Calculated properties

monoclinic CeAl2PuO6 in C2, #5 by r2SCAN+U => cerium site moment 0.96 Bohr magnetons, plutonium site moment 4.52 Bohr magnetons